First-principles data

- β-NiZn in Pm-3m: GGA-PBEsol E_form -0.26 eV/atom
- hexagonal TaZrC2 in P-6m2: r²SCAN E_form -0.76 eV/atom
- orthorhombic Nb4Ag2O11 in Cmm2: r²SCAN E_form -2.40 eV/atom
- LiPbF3 in Pm-3m: r2SCAN+D3(BJ) (remark: doubtful: it includes the strain energy of another functional's geometry) E_form -2.78 eV/atom
- orthorhombic thorium oxyfluoride (ThOF2) in Pnma: r2SCANh E_form -4.35 eV/atom [experiment: ThOF2 (phase not stated): formation enthalpy -401 kcal/mol (298 K)]
- monoclinic W3O4Cl8 in P2: r2SCAN+rVV10 E_form -1.56 eV/atom
- tetragonal Mg3CaTe4 in I-42m: HSEsol E_form -1.14 eV/atom
- monoclinic LuH6P3O6 in C2/m: r²SCAN E_form -1.59 eV/atom
- Heusler SnCuRh2 in Fm-3m: r²SCAN E_form -0.36 eV/atom
- cubic BiPd2Pm in Fm-3m: r²SCAN E_form -0.76 eV/atom
- orthorhombic BeNaH3 in P212121: r²SCAN E_form -0.26 eV/atom
- cubic PbMg3Se4 in Pm-3m: PET-OMAD-S (machine-learned potential) E_form -0.98 eV/atom
- tetragonal NiYBN in P4/nmm: r²SCAN E_form -1.21 eV/atom
- tetragonal lead(IV) sulfide (PbS2) in P42/mnm: LDA E_form -0.02 eV/atom
- orthorhombic VTl2LiO4 in Cmc21: r2SCAN+rVV10 E_form -1.95 eV/atom
- LaAgPb in P-62m: r²SCAN E_form -0.57 eV/atom
- tetragonal vanadyl molybdate (VMoO5) in P4/n: HSE06+D3 E_form -2.11 eV/atom
- tetragonal SnBa2Na2O5 in P-4m2: r²SCAN E_form -2.13 eV/atom
- monoclinic ordered NbS2I0.5Br1.5 in Cm: r2SCAN+D4 E_form -0.81 eV/atom
- tetragonal CdMnCa2Sb2F2 in P-4m2: r²SCAN E_form -1.91 eV/atom
- tetragonal MoNbTe in P4/nmm: r2SCAN+rVV10 E_form -0.18 eV/atom
- BiMnRuO6 in P312: r²SCAN E_form -1.50 eV/atom
- Ba2TbO3I in P4/nmm: r2SCAN+rVV10 E_form -3.10 eV/atom
- trigonal EuLaNaF6 in P3: r²SCAN E_form -4.04 eV/atom